Computed values

At the PBEsol level, Ni$_{2}$Pt$_{2}$CoFe (P$\bar{6}$m2, hexagonal) shows a volume of the unit cell (Z = 1) of 74.00 Å³ and a volume per atom of 12.33 Å³.
According to PBEsol0, ZnMg$_{3}$Se$_{2}$Te$_{2}$ (R3m, rhombohedral) has a volume of the unit cell (hexagonal axes) of 673.3 Å³ and a number of formula units Z of 3.